Simulation summary

| crystal | space group | functional | remark | result |
|---|---|---|---|---|
| non-crystalline Si₄₁N₂₁H₃₈ (at.%, 2.170 g/cc) | - | r2SCAN+rVV10 | a learned potential made the glass | cv (harmonic, 500 K) 1.18 J g⁻¹ K⁻¹; cv (harmonic, 600 K) 1.27 J g⁻¹ K⁻¹ |
| ordered Hf₀.₅Zr₀.₅Ir₂Zn | P4/mmm, tetragonal | DFT-r2SCAN | - | average Bader volume of Hf 11.3 Å^3; average Bader volume of Zr 11.4 Å^3; average Bader volume of Ir 20.0 Å^3; average Bader volume of Zn 10.8 Å^3 |
| hafnium titanium vanadium telluride (HfTiVTe₆) | P3m1, trigonal | PBEsol+DMFT | - | largest lasting magnetic moment of any d shell in the paramagnetic regime 1.555 μ_B; largest equal-time local magnetic moment of any d shell 2.326 μ_B; effective mass enhancement 2.295 |
| yttrium gold silicide (YAu₂Si) | Pnma, orthorhombic | DFT-r2SCAN | - | minimum gold–silicon bond distance d_min 2.51 angstrom; minimum yttrium–gold bond distance d_min 3.04 angstrom |